Simulation summary

Cs3Bi (Fm-3m) by r2SCAN+SOC (remark: The undoped crystal's own electrons and holes change the coefficient by 10 μV/K or more up to 10¹⁸ per cm³ at 600 K and up to 10¹⁹ at 900 K, and the second set's often at heavier doping and lower temperature too. Those values, of which some even have their sign reversed, hang on the gap, and on giving electrons and holes the same relaxation time. r2SCAN usually makes a gap too narrow. HSE06 gives these bands a gap of 0.54 eV) => σ/τ at zero doping and T = 600 K 0.016 ×10¹⁸ per Ω m s, σ/τ at zero doping and T = 900 K 0.20 ×10¹⁸ per Ω m s
Cu2ZrTeSe2 (C2/m) by r2SCAN+SOC (remark: The undoped crystal's own electrons and holes change the coefficient by 10 μV/K or more up to 10¹⁸ per cm³ at 300 K, up to 10¹⁹ at 600 K and up to 10²⁰ at 900 K, and the second set's often at heavier doping and lower temperature too. Those values hang on the gap, and on giving electrons and holes the same relaxation time. r2SCAN usually makes a gap too narrow. HSE06 gives these bands a gap of 0.57 eV) => σ/τ at zero doping and T = 300 K 0.046 ×10¹⁸ per Ω m s, σ/τ at zero doping and T = 600 K 0.82 ×10¹⁸ per Ω m s, σ/τ at zero doping and T = 900 K 2.5 ×10¹⁸ per Ω m s